{"compound": "Ir₅Co₄", "space_group": "I4/mmm, no. 139", "method": "r2SCAN", "energy above hull [meV/atom]": 86, "cohesive energy [eV/atom]": 5.97, "states at Fermi level [per eV per atom]": 1.05, "unenhanced Sommerfeld coefficient [mJ/(mol K²)]": 22.32, "density [g/cm³]": 17.02, "formation energy with spin-orbit coupling [eV/atom]": 0.076}
{"compound": "MnRh3Al2", "space_group": "P4/mmm", "method": "r2SCAN", "energy above hull [meV/atom]": 15, "cohesive energy [eV/atom]": 5.41, "states at Fermi level [per eV per atom]": 0.24, "unenhanced Sommerfeld coefficient [mJ/(mol K²)]": 3.42, "density [g/cm³]": 8.56}